Calculated properties

According to r2SCAN shifted to the HSE06 gap+SOC, RbTlGa2Cl8 (space group #148) has a lowest photon energy with direct absorption coefficient α_dir ≥ 1 μm⁻¹ of 5.95 eV, a theoretical optical absorption onset relative to Eg of 0.17 eV, a lowest photon energy with direct absorption coefficient α_dir ≥ 10 μm⁻¹ of 5.95 eV, an α_direct at λ = 589 nm of 0.00 per μm and an ideal solar cell efficiency for a 0.5 μm thick absorber with direct absorption only of 0.0 %.

According to r2SCAN shifted to the HSE06 gap, K3Sc(BO3)2 (space group #164) has a lowest photon energy with direct absorption coefficient α_dir ≥ 1 μm⁻¹ of 5.79 eV, a theoretical optical absorption onset relative to Eg of 1.28 eV, a lowest photon energy with direct absorption coefficient α_dir ≥ 10 μm⁻¹ of 6.21 eV, an α_direct at λ = 589 nm of 0.00 per μm and an ideal solar cell efficiency for a 0.5 μm thick absorber with direct absorption only of 0.0 %.

At the r2SCAN shifted to the HSE06 gap level, PbZrSiO5 (space group #15) shows a lowest photon energy with direct absorption coefficient α_dir ≥ 1 μm⁻¹ of 5.01 eV, a theoretical optical absorption onset relative to Eg of 0.34 eV, a lowest photon energy with direct absorption coefficient α_dir ≥ 10 μm⁻¹ of 5.36 eV, an α_direct at λ = 589 nm of 0.00 per μm and an ideal solar cell efficiency for a 0.5 μm thick absorber with direct absorption only of 0.0 %.

At the r2SCAN+rVV10 shifted to the HSE06 gap level, Sr(NH3)2Cl2 (space group C2/m) shows a lowest photon energy with direct absorption coefficient α_dir ≥ 1 μm⁻¹ of 6.44 eV, a theoretical optical absorption onset relative to Eg of 0.05 eV, a lowest photon energy with direct absorption coefficient α_dir ≥ 10 μm⁻¹ of 7.43 eV, an α_direct at λ = 589 nm of 0.00 per μm and an ideal solar cell efficiency for a 0.5 μm thick absorber with direct absorption only of 0.0 %.

At the r2SCAN+rVV10 shifted to the HSE06 gap level, Sn(SO4)2 (tin(IV) sulfate) (space group #12) shows a lowest photon energy with direct absorption coefficient α_dir ≥ 1 μm⁻¹ of 5.38 eV, a theoretical optical absorption onset relative to Eg of 0.43 eV, a lowest photon energy with direct absorption coefficient α_dir ≥ 10 μm⁻¹ of 6.02 eV, an α_direct at λ = 589 nm of 0.00 per μm and an ideal solar cell efficiency for a 0.5 μm thick absorber with direct absorption only of 0.0 %.

According to r2SCAN shifted to the HSE06 gap+SOC, KPaO2Se (space group P4mm) has a lowest photon energy with direct absorption coefficient α_dir ≥ 1 μm⁻¹ of 3.24 eV, a theoretical optical absorption onset relative to Eg of 0.66 eV, a lowest photon energy with direct absorption coefficient α_dir ≥ 10 μm⁻¹ of 3.44 eV, an α_direct at λ = 589 nm of 0.00 per μm and an ideal solar cell efficiency for a 0.5 μm thick absorber with direct absorption only of 2.2 %.

According to r2SCAN shifted to the HSE06 gap, KPuO2(CO3) (space group P63/mmc) has a lowest photon energy with direct absorption coefficient α_dir ≥ 1 μm⁻¹ of 5.56 eV, a theoretical optical absorption onset relative to Eg of 1.02 eV, a lowest photon energy with direct absorption coefficient α_dir ≥ 10 μm⁻¹ of 7.30 eV, an α_direct at λ = 589 nm of 0.00 per μm and an ideal solar cell efficiency for a 0.5 μm thick absorber with direct absorption only of 0.0 %.

At the r2SCAN+rVV10 shifted to the HSE06 gap level, SrEuCl4 (space group P4/mmm) shows a lowest photon energy with direct absorption coefficient α_dir ≥ 1 μm⁻¹ of 3.90 eV, a theoretical optical absorption onset relative to Eg of 0.16 eV, a lowest photon energy with direct absorption coefficient α_dir ≥ 10 μm⁻¹ of 4.46 eV, an α_direct at λ = 589 nm of 0.00 per μm and an ideal solar cell efficiency for a 0.5 μm thick absorber with direct absorption only of 0.1 %.

According to r2SCAN+U shifted to the HSE06 gap, HgNi2F6 (space group #162) has a lowest photon energy with direct absorption coefficient α_dir ≥ 1 μm⁻¹ of 4.47 eV, a theoretical optical absorption onset relative to Eg of 0.79 eV, a lowest photon energy with direct absorption coefficient α_dir ≥ 10 μm⁻¹ of 5.12 eV, an α_direct at λ = 589 nm of 0.00 per μm and an ideal solar cell efficiency for a 0.5 μm thick absorber with direct absorption only of 0.0 %.

According to r2SCAN+rVV10 shifted to the HSE06 gap, Rb2TbDyS4 (space group #10) (remark: 4f levels left out) has a lowest photon energy with direct absorption coefficient α_dir ≥ 1 μm⁻¹ of 3.81 eV, a theoretical optical absorption onset relative to Eg of 0.62 eV, a lowest photon energy with direct absorption coefficient α_dir ≥ 10 μm⁻¹ of 3.88 eV, an α_direct at λ = 589 nm of 0.00 per μm and an ideal solar cell efficiency for a 0.5 μm thick absorber with direct absorption only of 0.2 %.

At the r2SCAN+rVV10 shifted to the HSE06 gap level, C5H8N6OS2 (space group P-1) shows a lowest photon energy with direct absorption coefficient α_dir ≥ 1 μm⁻¹ of 3.11 eV, a theoretical optical absorption onset relative to Eg of 0.04 eV, a lowest photon energy with direct absorption coefficient α_dir ≥ 10 μm⁻¹ of 3.12 eV, an α_direct at λ = 589 nm of 0.00 per μm and an ideal solar cell efficiency for a 0.5 μm thick absorber with direct absorption only of 3.3 %.